Computed values

r2SCAN+rVV10 run on a-Zn–Sn–O (35.1 at.% Zn, 9.9 at.% Sn and 55 at.% O) (remark: a learned potential made the glass) finished: specific heat capacity in the harmonic approximation at 100 K = 0.211 J/(g K), specific heat capacity in the harmonic approximation at 150 K = 0.302 J/(g K), specific heat capacity in the harmonic approximation at 200 K = 0.370 J/(g K), specific heat capacity in the harmonic approximation at 250 K = 0.420 J/(g K), specific heat capacity in the harmonic approximation at 300 K = 0.455 J/(g K), specific heat capacity in the harmonic approximation at 400 K = 0.499 J/(g K)
r2SCAN+rVV10 run on amorphous Al62Y15Zr13La10 oxide (remark: a learned potential made the glass) finished: specific heat capacity in the harmonic approximation at 100 K = 0.202 J/(g K), specific heat capacity in the harmonic approximation at 150 K = 0.320 J/(g K), specific heat capacity in the harmonic approximation at 200 K = 0.417 J/(g K), specific heat capacity in the harmonic approximation at 250 K = 0.494 J/(g K), specific heat capacity in the harmonic approximation at 300 K = 0.553 J/(g K), specific heat capacity in the harmonic approximation at 400 K = 0.633 J/(g K)
r2SCAN+rVV10 run on a-Hf–Zr–La–Nb–O (10.4 at.% Hf, 9.7 at.% Zr, 7 at.% La, 6.4 at.% Nb and 66.6 at.% O) (remark: a learned potential made the glass) finished: specific heat capacity in the harmonic approximation at 500 K = 0.418 J/(g K), specific heat capacity in the harmonic approximation at 600 K = 0.431 J/(g K)
r2SCAN+rVV10 run on a-Si:H (76 at.% Si and 24 at.% H, ρ = 2.041 g/cm³) (remark: a learned potential made the glass) finished: specific heat capacity in the harmonic approximation at 100 K = 0.312 J/(g K), specific heat capacity in the harmonic approximation at 150 K = 0.488 J/(g K), specific heat capacity in the harmonic approximation at 200 K = 0.629 J/(g K), specific heat capacity in the harmonic approximation at 250 K = 0.733 J/(g K), specific heat capacity in the harmonic approximation at 300 K = 0.808 J/(g K), specific heat capacity in the harmonic approximation at 400 K = 0.903 J/(g K)
r2SCAN+rVV10 run on amorphous Si79Mg13Al8 oxide (remark: a learned potential made the glass) finished: specific heat capacity in the harmonic approximation at 500 K = 0.985 J/(g K), specific heat capacity in the harmonic approximation at 600 K = 1.05 J/(g K)
r2SCAN+rVV10 run on a-C:H (54 at.% C and 46 at.% H, ρ = 1.783 g/cm³) (remark: a learned potential made the glass) finished: specific heat capacity in the harmonic approximation at 500 K = 1.75 J/(g K), specific heat capacity in the harmonic approximation at 600 K = 2.02 J/(g K)
r2SCAN run on CoHfNiFe amorphous alloy (atomic ratio Co:Hf:Ni:Fe = 53:18:17:12) (remark: a learned potential made the glass) finished: specific heat capacity in the harmonic approximation at 500 K = 0.303 J/(g K), specific heat capacity in the harmonic approximation at 600 K = 0.305 J/(g K)
r2SCAN+rVV10 run on a-AsSeS (atomic ratio As:Se:S = 5:68:27) (remark: a learned potential made the glass) finished: specific heat capacity in the harmonic approximation at 500 K = 0.367 J/(g K), specific heat capacity in the harmonic approximation at 600 K = 0.370 J/(g K)